First-principles data

1. Co₃Ni₅ (P2/m): DFT (r2SCAN) volume 10.6 Å³/atom
2. ScRe2 (P63/mmc): DFT (r2SCAN) resistivity rise at 300 K 0.36 % per K, resistivity at 77 K 5.9 μΩ cm, resistivity of 8nm wire along best of three axes at 300 K 35 μΩ cm, current weighted mean free path at 300 K 3.9 nm, Drude lifetime at 300 K 7.1 fs, electronic thermal conductivity by Wiedemann Franz at 300 K 19 W/(m K)
3. Ag2GeO3 (P212121), (120) surface: DFT (r2SCAN) surface energy 0.57 J/m2
4. MnIrPtAu (Pmmm): DFT (PBEsol) (remark: not the ground state) calculated band gap 0.00 eV
5. Yb₂(CN₂)₃ (R-3c): DFT (r2SCAN) nearest neighbours (C–N) 1.22 Å, nearest neighbours (Yb–N) 2.30 Å
6. Y2C on 4H-SiC(000-1): DFT (r2SCAN) interface energy 0.84 J/m²
7. rhombohedral bismuth triiodide, Eu substitutional on Bi: r²SCAN+rVV10 with HSE06 band edges (remark: further charges may be stable) emission width at 300 K (electron capture at charge 0) 0.30 eV
8. Ca5Al6O14 (Cmc21), holes: HSE06+SOC (remark: The holes are so heavy that they may hop rather than move in bands, which the calculation assumes) highest power factor over relaxation time (300 K) 4.2 ×10¹⁰ W/(m K² s), highest power factor over relaxation time (600 K) 4.9 ×10¹⁰ W/(m K² s), highest power factor over relaxation time (900 K) 5.0 ×10¹⁰ W/(m K² s)
9. TlNbO₂F₂ (Pc): DFT (r2SCAN) change of the mean refractive index with pressure 23.11 10⁻³ per GPa, largest stress-optic coefficient 137.52 per TPa, largest acousto-optic figure of merit for longitudinal sound 90.08 10⁻¹⁵ s³/kg, largest Brillouin figure n⁷p²/ρv 950.6 10⁻⁹ m² s/kg
10. Zr3PdZn3 (Imm2): DFT (r2SCAN) states at the Fermi level 0.73 per eV per atom
11. PbSnTe2 (R3m), holes: r²SCAN+SOC (remark: The undoped crystal's own electrons and holes change the coefficient by 10 μV/K or more up to 10¹⁹ per cm³ at 300 K, up to 10²⁰ at 600 K and up to 10²⁰ at 900 K, and the second set's often at heavier doping and lower temperature too. Those values, of which some even have their sign reversed, hang on the gap, and on giving electrons and holes the same relaxation time. r2SCAN usually makes a gap too narrow. HSE06 gives these bands a gap of 0.16 eV) Seebeck coefficient at 600 K (doping 1e+18 per cm³) -34 μV/K, Seebeck coefficient at 600 K (doping 1e+20 per cm³) 142 μV/K, Seebeck coefficient at 600 K (doping 1e+21 per cm³) 51 μV/K
12. TaVSn₂ (I4mm): MS-B86bl volume 20.6 Å³/atom
13. Rb₄Tc₆S₁₃ (C2/c): DFT (r2SCAN) elastic constant (C44) 4.1 GPa, elastic constant (C55) 22.6 GPa, elastic constant (C66) 16.2 GPa, elastic constant (C15) -1.6 GPa, elastic constant (C25) -4.0 GPa, elastic constant (C35) -7.5 GPa
14. YNbB₃ (P2₁/m): DFT (r2SCAN) mean Bader charge (Y) 1.50 e, mean Bader charge (Nb) 1.14 e, mean Bader charge (B) -0.88 e
15. RbLiTcBr₆ (P-31c): r²SCAN+rVV10 net moment 0.00 μB/atom
16. TbDySi₂O₇ (C2): DFT (r2SCAN) field gradient Vzz (Si) 2.13 ×10²¹ V/m², field gradient's asymmetry (Si) 0.35